FePd4 [C2/m] / r²SCAN / net magnetic moment: 4.57 μB/formula unit
Al2Ge2TeSe [R3m, #160] / r2SCAN+rVV10 / net magnetic moment: 0.00 μB/formula unit
Ca3Cu2O4F2 [I4/mmm, #139] / r2SCAN+U / net magnetic moment: 0.00 μB/formula unit
intermetallic IrNiAg3Ru2 [Cm, #8] / GGA-PBEsol (remark: another spin order may be lower) / net magnetic moment: 1.22 μB/formula unit